| Compound | Symmetry | System | Functional | Remark | Result |
|---|---|---|---|---|---|
| Pb3Hg8(011) slab | P-1, triclinic | - | DFT-r2SCAN | - | E_vac − EF 4.1 eV |
| InScSr2S5 | Cmc2_1, orthorhombic | p-type conduction | r2SCAN + SOC | - | S (600 K, doping 1e+18 cm⁻³) 639 μV K⁻¹; S (600 K, doping 1e+19 cm⁻³) 442 μV K⁻¹; S (600 K, doping 1e+20 cm⁻³) 255 μV K⁻¹; S (600 K, doping 1e+21 cm⁻³) 109 μV K⁻¹ |
| Cu2Ge3O8 | C2/m, monoclinic | - | DFT-r2SCAN | - | hull distance 81 meV/atom; E_coh per atom 4.66 eV/atom; ρ 5.87 g/cc |
| Hg3BeS4 | P-43m, cubic | - | rMGGAC | - | calculated direct band gap 1.516 eV |
| TiCu3Se4 | P-43m, cubic | - | DFT-r2SCAN | - | interband contribution to ε2 at 0.5 eV 8.7; interband contribution to ε2 at 0.75 eV 2.3; interband contribution to ε2 at 1 eV 3.9; interband contribution to ε2 at 1.25 eV 3.3; interband contribution to ε2 at 1.5 eV 0.62; interband contribution to ε2 at 2 eV 0.92 |
| Ga4AuRh3La2 | P-4m2, tetragonal | neutral H_i, 30-atom cell, from the pure elements | DFT-HSE06 | doubtful: it includes the strain energy of another functional's geometry | formation energy E_f -0.2 eV |
| AuNi4La2As3 | P-4m2, tetragonal | - | DFT-r2SCAN | - | intraband plasma frequency 3.24 eV; root-mean-square Fermi velocity 3.84 ×10⁵ m/s; figure of merit ρ0λ 19.4 ×10⁻¹⁶ Ω m²; lowest plasma frequency ωp 1.74 eV; maximum plasma frequency 3.77 eV; ρλ along the most favorable axis 14.7 ×10⁻¹⁶ Ω m² |
| MgZn3S4 | P-43m | - | DFT-r2SCAN | - | first moment of the normalized magnesium partial phonon density of states 274 cm-1; first moment of the normalized zinc partial phonon density of states 147 cm-1; first moment of the normalized sulfur partial phonon density of states 266 cm-1 |
| NbTe4 | P4/mcc | (110) surface, ending in Te over Te and Nb | r2SCAN+rVV10 | - | outward relaxation of surface Te atoms relative to the slab center -0.10 Å |
| ScCo3GeC | P6/mmm | - | DFT-r2SCAN | - | elastic stiffness constant C11 359 GPa; elastic stiffness constant C12 135 GPa; elastic stiffness constant C13 107 GPa; elastic stiffness constant C33 493 GPa; elastic stiffness constant C44 80.7 GPa |
| CrBiSe3 | P2_1/m, monoclinic | - | r2SCAN+rVV10 | - | first moment of the normalized bismuth partial phonon density of states 84 cm-1; first moment of the normalized chromium partial phonon density of states 205 cm-1; first moment of the normalized selenium partial phonon density of states 139 cm-1 |
| ScYOSe2 | P4/nmm, tetragonal | at 600 K | DFT-r2SCAN | - | lattice thermal conductivity κL of an individual 100 nm crystallite along the a axis 3.6 W m-1 K-1; intragranular κ_lat along the b axis (grain size 100 nm) 3.6 W m-1 K-1; lattice thermal conductivity along the c axis within a single 100 nm grain 0.78 W m-1 K-1 |
| CdMgSe4 | R-3, rhombohedral | - | r2SCAN+rVV10 | - | ΔEf -0.7 eV/atom |
| GdSi(001) slab | Pnma, orthorhombic | GdSi termination above GdSi | DFT-r2SCAN | - | outward relaxation of surface Si atoms relative to the slab center -0.18 Å; outward relaxation of surface Gd atoms relative to the slab center -0.07 Å |
| rhombohedral Sb2TeSe2 (0001)/cubic Ge (111) junction | - | - | r2SCAN+rVV10 | - | minimum interfacial distance 3.30 Å |
| MgCo3P4O14 | P2_1/c, monoclinic | - | r2SCAN+U shifted to the HSE06 gap | - | absorption threshold for vertical transitions at α = 1 μm⁻¹ 4.91 eV; calculated onset energy in excess of the band gap Eg 0.55 eV; absorption threshold for vertical transitions at α = 10 μm⁻¹ 7.03 eV; coefficient of direct absorption for 589 nm light 0.00 per μm; photovoltaic efficiency limit of a 0.5 μm film from direct optical transitions 0.0 % |
| Mo3O5 | C2/c, monoclinic | - | DFT-HSE06 | - | ρ 6.93 g/cc |
| Sr2Ca7 | P-62m | - | DFT-r2SCAN | - | magnetisation μ0M 0.023 T; Fermi-level spin polarization -20 % |
| TiLi4Te3O12 | P2, monoclinic | - | DFT-HSE06 | - | calculated band gap 3.2 eV |
| Zn3HgSe4 | Pmn2_1, orthorhombic | - | r2SCAN+rVV10 | - | one-dimensional r.m.s. amplitude of vibration of mercury atoms at 0 K 0.044 Å; one-dimensional r.m.s. amplitude of vibration of zinc atoms at 0 K 0.049 Å; one-dimensional r.m.s. amplitude of vibration of selenium atoms at 0 K 0.043 Å |
| ZnMoO4 | P2/c | Br substituting for O (2-fold site), 1 in 16 | BEEF-vdW | doubtful: it includes the strain energy of another functional's geometry | substitutional energy 2.3 eV |
| alpha-Al2O3 | R-3c | C on Al's site next to Ti on Al's site | DFT-r2SCAN | C_Al–Ti_Al(-4) has rearranged away from the named sites; the host may rearrange around C_Al–Ti_Al(-4); the host may rearrange around C_Al(-3) | complex binding energy for C_Al[3−] + Ti_Al[1−] ⇌ (C_Al–Ti_Al)[4−] (isolated defects minus complex) 1.55 eV |
| GeSi2 | P-3m1, trigonal | +0.5% biaxial strain in the (0001) plane | GFN1-xTB (tight binding) | - | average volume per atom 23 Å³/atom |
| Mg2Sr3Ba2 | Cmmm, orthorhombic | - | DFT-r2SCAN | - | Ba 5p orbital occupancy per atom 6.0; normalized first moment of the occupied Ba 5p projected density of states about EF -14.61 eV |
| Al4InP3As2 | Imm2, orthorhombic | - | DFT-HSE06 | - | calculated direct band gap 2.267 eV |
| PtRuY2 | P4/mmm, tetragonal | - | DFT-r2SCAN | - | density of electronic states at εF 0.25 per eV per atom |
| Zn3CdTe4 | P-43m, cubic | - | r2SCAN and r2SCAN+rVV10 | - | largest electro-optic tensor element rij 4.70 pm/V; maximum n³r 102 pm/V; maximum electro-optic figure of merit n³r/ε (ε along the field) 9.73 pm/V; RI 2.789 |
| Ag2VO6As(001) slab | P-1, triclinic | half a layer of O termination above Ag, from the bulk band edges | DFT-r2SCAN | - | surface ionization potential 6.8 eV |
| CsLiGeF6 | P312 | -3% biaxial strain in the (0001) plane | DFT-HSE06 | - | unit-cell parameter a 5.073 Å; unit cell dimension c 6.633 Å; ρ 3.667 g/cc; avg. NN distance rNN 1.955 Å; min. F–1NN distance 1.802 Å; d_max from F to its first coordination shell 1.802 Å |
| FeCO3 | C2/c | - | r2SCAN+U | - | electric field gradient (EFG) Vzz at iron nuclei 18.7 ×10²¹ V/m²; (Vxx − Vyy)/Vzz at the Fe site 0.26; electric field gradient (EFG) Vzz at carbon nuclei 2.95 ×10²¹ V/m²; (Vxx − Vyy)/Vzz at the C site 0.06 |
| AlNi6Si | P4/mmm, tetragonal | - | DFT-r2SCAN | - | ε′(633 nm) -13; absorptive part ε2 of the complex permittivity for 633 nm light 28 |
| C3H4KN7O | P21 | electrons | HSE06 + SOC | The electrons are so heavy that they may hop rather than move in bands, which the calculation assumes | (PF/τ)_max (600 K) 6.9 ×10¹⁰ W/(m K² s); (PF/τ)_max (900 K) 6.4 ×10¹⁰ W/(m K² s) |